Simulation summary

crystal, symmetry, case, method, remark, result
orthorhombic GePd3Se, "Pmc21, no. 26", -, r2SCAN, -, E_above_hull 120 meV per atom; cohesive energy E_c 4.09 eV/atom; DOS at E_F 0.50 per eV per atom; band value of the electronic specific heat coefficient 5.85 mJ/(mol K²); density 8.58 g/cm^3
tetragonal As2NiU, "P4/nmm, no. 129", -, r2SCAN, -, E_above_hull 20 meV per atom; cohesive energy E_c 4.73 eV/atom; DOS at E_F 0.58 per eV per atom; band value of the electronic specific heat coefficient 5.44 mJ/(mol K²); density 10.14 g/cm^3; ΔE_f with SOC -0.775 eV/atom
orthorhombic HfRu3Sc2Si3, "Amm2, no. 38", -, r2SCAN, -, E_above_hull 3 meV per atom; cohesive energy E_c 6.23 eV/atom; DOS at E_F 0.26 per eV per atom; band value of the electronic specific heat coefficient 5.58 mJ/(mol K²); density 7.85 g/cm^3; ΔE_f with SOC -0.978 eV/atom
BaAu4Ge12, Im-3, -, r2SCAN, -, E_above_hull 58 meV per atom; cohesive energy E_c 3.78 eV/atom; DOS at E_F 0.24 per eV per atom; band value of the electronic specific heat coefficient 9.5 mJ/(mol K²); density 8.61 g/cm^3; ΔE_f with SOC -0.138 eV/atom
non-crystalline (Ta2O5)0.587(SiO2)0.413, -, -, r2SCAN+rVV10, a learned potential made the glass, vibrational entropy at 300 K 2.31 k_B per atom; phonon zero-point energy 79.4 meV per atom
ZrSnO4, Cmmm, -, r2SCAN, -, 50 K vibrational entropy 4.8 J/(mol K); 100 K vibrational entropy 23.4 J/(mol K); 200 K vibrational entropy 68.4 J/(mol K); 298 K vibrational entropy 108.6 J/(mol K); 600 K vibrational entropy 198.0 J/(mol K); 1000 K vibrational entropy 271.2 J/(mol K)
orthorhombic CuMnTe3Y, "Cmcm, no. 63", -, r2SCAN+rVV10, -, isochoric molar heat capacity at 50 K 70.2 J/(mol K); isochoric molar heat capacity at 100 K 117.6 J/(mol K); isochoric molar heat capacity at 200 K 140.4 J/(mol K); isochoric molar heat capacity at 298 K 145.2 J/(mol K); isochoric molar heat capacity at 600 K 148.8 J/(mol K); isochoric molar heat capacity at 1000 K 149.4 J/(mol K)
tetragonal MoPd2Rh, "P4mm, no. 99", -, r2SCAN, -, E_above_hull 50 meV per atom; cohesive energy E_c 4.92 eV/atom; DOS at E_F 0.81 per eV per atom; band value of the electronic specific heat coefficient 7.68 mJ/(mol K²); density 11.6 g/cm^3
ErTi2Ga4, I4/mmm, +0.5% biaxial strain in the (001) plane, PBEsol+DMFT, -, electronic heat capacity coefficient 15.064 mJ/(mol K²)
hexagonal CoIrTa, "P63/mmc, no. 194", -, PBEsol+DMFT, -, electronic heat capacity coefficient 6.090 mJ/(mol K²)
tetragonal AgAl2CuSe4, "I-42m, no. 121", -, PET-OMAD-S (machine-learned potential), -, lowest ω_opt(Γ) (< 0 if imaginary) 48.77 cm⁻¹; average linear thermal expansion coefficient at 300 K 5.276 10⁻⁶/K; Gruneisen gamma at 300 K 0.603; heat capacity C_p at 300 K 185.68 J/(mol K); 298.15 K entropy 289.12 J/(mol K)
tetragonal CuMg3Sc4, "P4/mmm, no. 123", temperature: 300, "PET-MAD, anharmonic (SCPH), at 300 K, on a structure that the potential relaxed and DFT didn't", -, "equilibrium volume at 300 K (SCPH, MLIP) 22.22 Å3/atom; MLP-based SCPH phonon entropy S_ph at 300 K 264.8 J/(mol K)"